DFT results

crystal; space group; method; result
SrCaCu2Zn2; P-3m1; DFT (r2SCAN); "strontium 4d density of states at the Fermi energy per eV per strontium atom 0.64; calcium 3d density of states at the Fermi energy per eV per calcium atom 0.45; copper 3d density of states at the Fermi energy per eV per copper atom 0.059; zinc 3d density of states at the Fermi energy per eV per zinc atom 0.006"
rubidium copper vanadium telluride (RbCu₂VTe₄); #40; hybrid DFT (HSE06); calculated smallest direct gap 1.22 eV